Calculated properties

According to r²SCAN+rVV10, glassy Sn0.52Ga0.24Zn0.24Ox (remark: a learned potential made the glass) has an electronic dielectric constant of 4.14 and a static dielectric constant of 14.1.
At the r²SCAN+rVV10 level, amorphous Si84Ca16 oxynitride with 18% N (remark: a learned potential made the glass) shows an electronic dielectric constant of 2.59 and a static dielectric constant of 5.87.
At the r²SCAN+rVV10 level, glassy Zr0.54La0.27Ti0.19Ox (remark: a learned potential made the glass) shows an electronic dielectric constant of 4.62 and a static dielectric constant of 25.2.
At the r²SCAN+rVV10 level, amorphous Sb20Ge15Se65 (remark: a learned potential made the glass) shows an electronic dielectric constant of 8.09 and a static dielectric constant of 16.2.
According to r²SCAN+rVV10, glassy Hf-Al-Si-O-N (cation ratio Hf:Al:Si = 70:25:5, N/(N+O) = 0.5) (remark: a learned potential made the glass) has an electronic dielectric constant of 5.28 and a static dielectric constant of 20.8.
According to r²SCAN+rVV10, glassy Si-Y-O-N (cation ratio Si:Y = 75:25, N/(N+O) = 0.4) (remark: a learned potential made the glass) has an electronic dielectric constant of 3.38 and a static dielectric constant of 9.58.
At the r²SCAN+rVV10 level, glassy Zr-Hf-O (cation ratio Zr:Hf = 61:39) (remark: a learned potential made the glass) shows an electronic dielectric constant of 4.65 and a static dielectric constant of 22.7.
At the r²SCAN+rVV10 level, amorphous Al56Si34Y10 oxide (remark: a learned potential made the glass) shows an electronic dielectric constant of 2.72 and a static dielectric constant of 7.63.
At the r²SCAN+rVV10 level, glassy Zn0.6Al0.4Ox (remark: a learned potential made the glass) shows an electronic dielectric constant of 3.38 and a static dielectric constant of 10.5.
According to r²SCAN+rVV10, glassy silicon-boron-carbon (35 at.% Si, 30 at.% B and 35 at.% C, ρ = 2.308 g/cm³) (remark: a learned potential made the glass) has an electronic dielectric constant of 11.3 and a static dielectric constant of 15.7.
At the r²SCAN+rVV10 level, glassy Zr0.5Ti0.39La0.11Ox (remark: a learned potential made the glass) shows an electronic dielectric constant of 4.89 and a static dielectric constant of 26.3.
At the r²SCAN+rVV10 level, amorphous Ge21Sn6Te38Se35 (remark: a learned potential made the glass) shows an electronic dielectric constant of 10.9 and a static dielectric constant of 19.6.
According to r²SCAN+rVV10, glassy Al0.45Si0.35Ti0.13Ba0.07Ox (remark: a learned potential made the glass) has an electronic dielectric constant of 2.77 and a static dielectric constant of 7.63.
At the r²SCAN+rVV10 level, glassy Al0.4Mg0.31Si0.29Ox (remark: a learned potential made the glass) shows an electronic dielectric constant of 2.63 and a static dielectric constant of 8.20.
At the r²SCAN+rVV10 level, glassy GaZrOx (Ga:Zr = 83:17) (remark: a learned potential made the glass) shows an electronic dielectric constant of 3.75 and a static dielectric constant of 14.4.
According to r²SCAN+rVV10, glassy Ta0.54Si0.3Al0.08La0.08Ox (remark: a learned potential made the glass) has an electronic dielectric constant of 3.33 and a static dielectric constant of 11.7.
At the r²SCAN+rVV10 level, glassy indium gallium zinc oxide (In0.4Ga0.33Zn0.27O1.365) (remark: a learned potential made the glass) shows an electronic dielectric constant of 4.10 and a static dielectric constant of 13.6.
According to r²SCAN+rVV10, glassy zinc indium tin oxide (Zn0.41In0.38Sn0.21O1.4) (remark: a learned potential made the glass) has an electronic dielectric constant of 4.44 and a static dielectric constant of 15.7.
According to r²SCAN+rVV10, glassy Si-Zr-O-N (cation ratio Si:Zr = 75:25, N/(N+O) = 0.4) (remark: a learned potential made the glass) has an electronic dielectric constant of 3.66 and a static dielectric constant of 9.90.
According to r²SCAN+rVV10, glassy LaZrOx (La:Zr = 95:5) (remark: a learned potential made the glass) has an electronic dielectric constant of 4.29 and a static dielectric constant of 25.5.
According to r²SCAN+rVV10, amorphous Ta42Ti27Zr21Hf10 oxide (remark: a learned potential made the glass) has an electronic dielectric constant of 4.74 and a static dielectric constant of 21.3.
According to r²SCAN+rVV10, glassy Ge–Te–Se (32 at.% Ge, 33 at.% Te and 35 at.% Se) (remark: a learned potential made the glass) has an electronic dielectric constant of 9.99 and a static dielectric constant of 15.7.
At the r²SCAN+rVV10 level, glassy lanthanum aluminum oxide (Al/(La+Al) = 0.12) (remark: a learned potential made the glass) shows an electronic dielectric constant of 4.17 and a static dielectric constant of 27.2.
According to r²SCAN+rVV10, glassy Zr0.57Ta0.27Al0.16Ox (remark: a learned potential made the glass) has an electronic dielectric constant of 4.45 and a static dielectric constant of 20.7.